Calculated properties

When Ca-doped Al17Ga19N36 is calculated with HSE06 multiphonon capture (equal parabolas, linear coupling) plus radiative capture, the decimal logarithm of the coefficient of hole capture is -6.57 cm³/s.